When Mo6TlTe8 (space group R-3) is calculated with vdW-DF-cx, the conventional cell volume (hexagonal axes, Z = 3) is 1155 Å³.